Calculated properties

hexagonal Ba-Ag-Hg-Ga compound BaAgHgGa3 in #194 was studied in optB88-vdW (remark: doubtful: it includes the strain energy of another functional's geometry), where its mixing energy relative to BaAg2Ga3 and BaHg2Ga3 in the P6/mmm structure equals 7.850 meV atom⁻¹.